First-principles data

According to r²SCAN, CoGa15Si16O48 (P31m, No. 157) has a conventional cell volume of 912.8 Å³, a number of formula units Z of 1 and a volume per atom of 11.41 Å³.

At the GFN1-xTB (tight binding) level, zincblende AgBr shows a volume of the conventional unit cell (8 atoms) of 253.0 Å³ and a volume per atom of 31.63 Å³.